With r2SCAN+U, we obtain for orthorhombic RbSrMoF6 [#74] a size of the Sr NMR quadrupolar coupling C_Q of 60.3 MHz, a highest NQR transition frequency for Sr of 9.37 MHz, a V_zz at the Mo nucleus of 12.2 ×10²¹ V/m², a (V_xx − V_yy)/V_zz at the Mo site of 0.04, a size of the Mo NMR quadrupolar coupling C_Q of 6.47 MHz and a highest NQR transition frequency for Mo of 1.94 MHz. With r²SCAN, we obtain for SrNi3B [Imma] a size of the B NMR quadrupolar coupling C_Q of 0.965 MHz and a highest NQR transition frequency for B of 0.500 MHz. With r²SCAN, we obtain for La3Ni3Bi [P63/m] a size of the Ni NMR quadrupolar coupling C_Q of 11.3 MHz, a highest NQR transition frequency for Ni of 5.85 MHz, a V_zz at the Bi nucleus of -10.8 ×10²¹ V/m², a (V_xx − V_yy)/V_zz at the Bi site of 0.00, a size of the Bi NMR quadrupolar coupling C_Q of 110 MHz and a highest NQR transition frequency for Bi of 18.4 MHz. With r²SCAN, we obtain for CaIn2N2 [R-3m] a size of the In NMR quadrupolar coupling C_Q of 49.2 MHz, a highest NQR transition frequency for In of 8.21 MHz, a V_zz at the N nucleus of -0.61 ×10²¹ V/m², a (V_xx − V_yy)/V_zz at the N site of 0.00, a size of the N NMR quadrupolar coupling C_Q of 0.301 MHz and a highest NQR transition frequency for N of 0.226 MHz. Calculations on RbLi2Sb [Pmmn] with r2SCAN+rVV10 yield a size of the Li NMR quadrupolar coupling C_Q of 0.256 MHz, a highest NQR transition frequency for Li of 0.128 MHz, a V_zz at the Sb nucleus of 7.28 ×10²¹ V/m², a (V_xx − V_yy)/V_zz at the Sb site of 0.47, a size of the Sb NMR quadrupolar coupling C_Q of 95.6 MHz and a highest NQR transition frequency for Sb of 27.6 MHz. Calculations on AlB2-type LuB2 with r²SCAN yield a size of the B NMR quadrupolar coupling C_Q of 0.346 MHz and a highest NQR transition frequency for B of 0.173 MHz. With r2SCAN+rVV10, we obtain for triclinic C13H9Cl2NO3S [#2] a size of the S NMR quadrupolar coupling C_Q of 9.64 MHz and a highest NQR transition frequency for S of 4.83 MHz. With r2SCAN+rVV10, we obtain for orthorhombic KBaPS4 [#62] a size of the Ba NMR quadrupolar coupling C_Q of 36.1 MHz, a highest NQR transition frequency for Ba of 18.5 MHz, a V_zz at the P nucleus of 0.66 ×10²¹ V/m² and a (V_xx − V_yy)/V_zz at the P site of 0.31. Calculations on Rb2CuBr4 [P4/mmm] with r2SCAN+U+rVV10 yield a size of the Cu NMR quadrupolar coupling C_Q of 28.1 MHz, a highest NQR transition frequency for Cu of 14.0 MHz, a V_zz at the Br nucleus of 28.7 ×10²¹ V/m², a (V_xx − V_yy)/V_zz at the Br site of 0.30, a size of the Br NMR quadrupolar coupling C_Q of 214 MHz and a highest NQR transition frequency for Br of 109 MHz. With r2SCAN+rVV10, we obtain for tetragonal Rb2CaYbSb2 [#115] a size of the Ca NMR quadrupolar coupling C_Q of 1.50 MHz, a highest NQR transition frequency for Ca of 0.321 MHz, a V_zz at the Sb nucleus of 4.38 ×10²¹ V/m², a (V_xx − V_yy)/V_zz at the Sb site of 0.05, a size of the Sb NMR quadrupolar coupling C_Q of 57.5 MHz and a highest NQR transition frequency for Sb of 17.2 MHz. Calculations on orthorhombic SrAu6InSb2 [#63] with r²SCAN yield a size of the In NMR quadrupolar coupling C_Q of 381 MHz, a highest NQR transition frequency for In of 61.8 MHz, a V_zz at the Sb nucleus of -10.7 ×10²¹ V/m², a (V_xx − V_yy)/V_zz at the Sb site of 0.20, a size of the Sb NMR quadrupolar coupling C_Q of 140 MHz and a highest NQR transition frequency for Sb of 41.7 MHz. Calculations on rhombohedral Sr3NiIrO6 [#167] with r2SCAN+U yield a size of the Ni NMR quadrupolar coupling C_Q of 24.6 MHz, a highest NQR transition frequency for Ni of 12.9 MHz, a V_zz at the O nucleus of 7.17 ×10²¹ V/m², a (V_xx − V_yy)/V_zz at the O site of 0.89, a size of the O NMR quadrupolar coupling C_Q of 4.44 MHz and a highest NQR transition frequency for O of 1.20 MHz. With r²SCAN, we obtain for hexagonal Ga(IO3)3 [#173] a size of the I NMR quadrupolar coupling C_Q of 929 MHz and a highest NQR transition frequency for I of 275 MHz. With r²SCAN, we obtain for tetragonal CaMg2Rh2 [#127] a size of the Mg NMR quadrupolar coupling C_Q of 3.11 MHz, a highest NQR transition frequency for Mg of 0.843 MHz, a V_zz at the Rh nucleus of -9.27 ×10²¹ V/m² and a (V_xx − V_yy)/V_zz at the Rh site of 0.72. Calculations on tetragonal CaMgIn2 [#123] with r²SCAN yield a size of the Mg NMR quadrupolar coupling C_Q of 1.25 MHz, a highest NQR transition frequency for Mg of 0.375 MHz, a V_zz at the In nucleus of -6.58 ×10²¹ V/m², a (V_xx − V_yy)/V_zz at the In site of 0.87, a size of the In NMR quadrupolar coupling C_Q of 123 MHz and a highest NQR transition frequency for In of 19.2 MHz. With r2SCAN+U, we obtain for Na2CuV2O4F6·2H2O [P21/c] a size of the Cu NMR quadrupolar coupling C_Q of 113 MHz, a highest NQR transition frequency for Cu of 58.8 MHz, a V_zz at the V nucleus of -5.63 ×10²¹ V/m², a (V_xx − V_yy)/V_zz at the V site of 0.45, a size of the V NMR quadrupolar coupling C_Q of 7.08 MHz and a highest NQR transition frequency for V of 1.48 MHz. Calculations on monoclinic Au7Zn2Al [#15] with r²SCAN yield a size of the Al NMR quadrupolar coupling C_Q of 3.80 MHz and a highest NQR transition frequency for Al of 1.05 MHz. With r²SCAN, we obtain for Zr2Mn2Si2C [C2/m] a size of the Mn NMR quadrupolar coupling C_Q of 27.7 MHz, a highest NQR transition frequency for Mn of 7.70 MHz, a V_zz at the Si nucleus of 2.76 ×10²¹ V/m², a (V_xx − V_yy)/V_zz at the Si site of 0.46, a V_zz at the C nucleus of -2.47 ×10²¹ V/m² and a (V_xx − V_yy)/V_zz at the C site of 0.38. With r²SCAN, we obtain for monoclinic Cs2Ru(NO)Cl5·2H2O [#14] a size of the N NMR quadrupolar coupling C_Q of 1.35 MHz and a highest NQR transition frequency for N of 1.08 MHz. Calculations on tetragonal ordered CuIn0.5Ga0.5Se2 [#82] with r²SCAN yield a size of the Ga NMR quadrupolar coupling C_Q of 1.52 MHz, a highest NQR transition frequency for Ga of 0.762 MHz, a V_zz at the Se nucleus of -16.1 ×10²¹ V/m² and a (V_xx − V_yy)/V_zz at the Se site of 0.70. With r²SCAN, we obtain for tetragonal La2TiIr3Si4 [#115] a size of the Ti NMR quadrupolar coupling C_Q of 13.0 MHz and a highest NQR transition frequency for Ti of 2.79 MHz. With r2SCAN+U, we obtain for tetragonal NaMnInF6 [#102] a size of the Mn NMR quadrupolar coupling C_Q of 16.7 MHz, a highest NQR transition frequency for Mn of 4.97 MHz, a V_zz at the In nucleus of 4.37 ×10²¹ V/m², a (V_xx − V_yy)/V_zz at the In site of 0.78, a size of the In NMR quadrupolar coupling C_Q of 81.6 MHz and a highest NQR transition frequency for In of 12.9 MHz. With r²SCAN, we obtain for HfCoIn5 [P4/mmm] a size of the Co NMR quadrupolar coupling C_Q of 9.54 MHz and a highest NQR transition frequency for Co of 2.04 MHz. With r²SCAN, we obtain for hexagonal HfRh3Ge2 [#194] a size of the Ge NMR quadrupolar coupling C_Q of 34.1 MHz and a highest NQR transition frequency for Ge of 5.69 MHz.